First-principles data

DFT-r2SCAN run on Al1 Ge4 Ni2 Sc4 [#12] finished: E_hull = 25 meV atom⁻¹, cohesion energy = 4.87 eV per atom, density of states at the Fermi energy = 0.33 per eV per atom, bare electronic specific heat coefficient γ = 8.5 mJ/(mol K²), D_calc = 5.56 g/cc
DFT-r2SCAN run on C1 Nb3 Sb1 [#63] finished: E_hull = 64 meV atom⁻¹, cohesion energy = 6.34 eV per atom, density of states at the Fermi energy = 0.50 per eV per atom, bare electronic specific heat coefficient γ = 5.85 mJ/(mol K²), D_calc = 8.36 g/cc, energy of formation including the spin-orbit interaction = -0.450 eV per atom